Calculated properties

[HSE] TiTa2Si2 (P4/mbm), (100)-oriented surface, 6.6 Å thin film: DOS near E_F (about ±0.2 eV) = 0.648 states/eV per atom
[r2SCAN+U] UTiF7 (P21): valence band effective density of states N_v at 300 K = 9.4e+20 cm^-3, VB1–VB2 splitting in the spin channel of the VBM = 0.00 eV